Computed values

With DFT (PBEsol), we obtain for InGaAl4P6 (P3m1) (-3% biaxial strain in the (0001) plane) a strain energy of 22.17 meV/atom and an average in-plane stress (σ$_{xx}$ + σ$_{yy}$)/2 (tensile > 0) of -5.794 GPa.

Calculations on orthorhombic In$_{2}$Ga$_{4}$PAs$_{5}$ (Pmm2) (-3.6% uniaxial strain along [001], other dimensions held) with DFT (PBEsol) yield a strain energy of 10.07 meV/atom and a uniaxial normal stress (compression negative) of -3.794 GPa.

Calculations on GaAlN2 (P4/mmm) (-2% biaxial strain in the (100) plane) with r2SCAN meta-GGA yield a strain energy of 15.31 meV/atom and an average in-plane stress (σ$_{xx}$ + σ$_{yy}$)/2 (tensile > 0) of -13.98 GPa.

With r2SCAN meta-GGA, we obtain for Pd2TeSeS2 (P1) (+0.5% biaxial strain in the (001) plane) a strain energy of 0.535 meV/atom and an average in-plane stress (σ$_{xx}$ + σ$_{yy}$)/2 (tensile > 0) of 0.743 GPa.

With DFT (PBEsol), we obtain for trigonal TlCdRhCl$_{6}$ (P312) (-0.5% biaxial strain in the (10-10) plane) a strain energy of 0.124 meV/atom and an average in-plane stress (σ$_{xx}$ + σ$_{yy}$)/2 (tensile > 0) of -0.145 GPa.

With PET-OMat-S (machine-learned potential), we obtain for K3Ag2AuAs2 (C2/m) (-2.4% biaxial strain in the (001) plane) a strain energy of 3.648 meV/atom and an average in-plane stress (σ$_{xx}$ + σ$_{yy}$)/2 (tensile > 0) of -0.889 GPa.

Calculations on rhombohedral Co$_{3}$CuAl$_{3}$ (R3m) (+3% uniaxial strain along [0001], other dimensions held) with PET-OMat-S (machine-learned potential) yield a strain energy of 8.512 meV/atom and a uniaxial normal stress (compression negative) of 6.844 GPa.

With r2SCAN meta-GGA, we obtain for NaYSeTe (I212121) (+0.8% biaxial strain in the (001) plane) a strain energy of 0.650 meV/atom and an average in-plane stress (σ$_{xx}$ + σ$_{yy}$)/2 (tensile > 0) of 0.399 GPa.

Calculations on monoclinic CaSeO$_{3}$ (calcium selenite) (P2$_{1}$/c) (-1.5% biaxial strain in the (010) plane) with MACE-MPA-0 (machine-learned potential) yield a strain energy of 2.078 meV/atom and an average in-plane stress (σ$_{xx}$ + σ$_{yy}$)/2 (tensile > 0) of -1.532 GPa.

With PET-MAD-S 1.6+D3(BJ) (machine-learned potential), we obtain for rhombohedral InS (indium monosulfide) (R3m) (-3.6% biaxial strain in the (0001) plane) a strain energy of 25.68 meV/atom and an average in-plane stress (σ$_{xx}$ + σ$_{yy}$)/2 (tensile > 0) of -4.608 GPa.

Calculations on rhombohedral V$_{4}$Cr (R$\bar{3}$m) (-1% uniaxial strain along [0001]) with MACE-MPA-0 (machine-learned potential) yield a strain energy of 0.471 meV/atom and a uniaxial normal stress (compression negative) of -1.185 GPa.

Calculations on β-arsenic telluride (R$\bar{3}$m) (+0.8% biaxial strain in the (0001) plane) with BEEF-vdW yield a strain energy of 0.852 meV/atom and an average in-plane stress (σ$_{xx}$ + σ$_{yy}$)/2 (tensile > 0) of 0.566 GPa.